tetragonal Hg$_{2}$SSe (space group No. 115) by Stillinger-Weber (force field) => unit cell volume 106.3 Å³, number of atoms in the cell 4